melt-quenched amorphous Al–Si–Hf–O (19 at.% Al, 12.8 at.% Si, 4.7 at.% Hf and 63.5 at.% O); r2SCAN+rVV10 (remark: a learned potential made the glass; this method failed its lab check; its conductivities tend to be low); Allen-Feldman thermal conductivity (600 K) 1.17 W/(m K)
melt-quenched amorphous Ge–Te–O (7.3 at.% Ge, 26 at.% Te and 66.7 at.% O); r2SCAN+rVV10 (remark: a learned potential made the glass; this method failed its lab check; its conductivities tend to be low); Allen-Feldman thermal conductivity (100 K) 0.284 W/(m K); Allen-Feldman thermal conductivity (150 K) 0.363 W/(m K); Allen-Feldman thermal conductivity (200 K) 0.419 W/(m K); Allen-Feldman thermal conductivity (250 K) 0.459 W/(m K); Allen-Feldman thermal conductivity (400 K) 0.527 W/(m K); Allen-Feldman thermal conductivity (500 K) 0.548 W/(m K)
melt-quenched amorphous SbTeSeS (atomic ratio Sb:Te:Se:S = 11:69:11:9); r2SCAN+rVV10 (remark: a learned potential made the glass; this method failed its lab check; its conductivities tend to be low); Allen-Feldman thermal conductivity (100 K) 0.138 W/(m K); Allen-Feldman thermal conductivity (150 K) 0.143 W/(m K); Allen-Feldman thermal conductivity (200 K) 0.145 W/(m K); Allen-Feldman thermal conductivity (250 K) 0.146 W/(m K); Allen-Feldman thermal conductivity (400 K) 0.147 W/(m K); Allen-Feldman thermal conductivity (500 K) 0.147 W/(m K)
melt-quenched amorphous In–Zn–O (24.9 at.% In, 18.8 at.% Zn and 56.2 at.% O); r2SCAN+rVV10 (remark: a learned potential made the glass; this method failed its lab check; its conductivities tend to be low); Allen-Feldman thermal conductivity (600 K) 0.880 W/(m K)
melt-quenched amorphous Ti–Hf–Al–O (13 at.% Ti, 11.2 at.% Hf, 10.9 at.% Al and 64.9 at.% O); r2SCAN+rVV10 (remark: a learned potential made the glass; this method failed its lab check; its conductivities tend to be low); Allen-Feldman thermal conductivity (100 K) 0.405 W/(m K); Allen-Feldman thermal conductivity (150 K) 0.606 W/(m K); Allen-Feldman thermal conductivity (200 K) 0.765 W/(m K); Allen-Feldman thermal conductivity (250 K) 0.883 W/(m K); Allen-Feldman thermal conductivity (400 K) 1.08 W/(m K); Allen-Feldman thermal conductivity (500 K) 1.15 W/(m K)
melt-quenched amorphous SiCN:H (36 at.% Si, 20 at.% C, 28 at.% N and 16 at.% H, ρ = 2.019 g/cm³); r2SCAN+rVV10 (remark: a learned potential made the glass; this method failed its lab check; its conductivities tend to be low); Allen-Feldman thermal conductivity (100 K) 0.316 W/(m K); Allen-Feldman thermal conductivity (150 K) 0.483 W/(m K); Allen-Feldman thermal conductivity (200 K) 0.608 W/(m K); Allen-Feldman thermal conductivity (250 K) 0.700 W/(m K); Allen-Feldman thermal conductivity (400 K) 0.860 W/(m K); Allen-Feldman thermal conductivity (500 K) 0.915 W/(m K)
melt-quenched amorphous Ta–Ga–Hf–O (17.9 at.% Ta, 9.6 at.% Ga, 4.5 at.% Hf and 68.1 at.% O); r2SCAN+rVV10 (remark: a learned potential made the glass; this method failed its lab check; its conductivities tend to be low); Allen-Feldman thermal conductivity (100 K) 0.349 W/(m K); Allen-Feldman thermal conductivity (150 K) 0.465 W/(m K); Allen-Feldman thermal conductivity (200 K) 0.551 W/(m K); Allen-Feldman thermal conductivity (250 K) 0.615 W/(m K); Allen-Feldman thermal conductivity (400 K) 0.726 W/(m K); Allen-Feldman thermal conductivity (500 K) 0.763 W/(m K)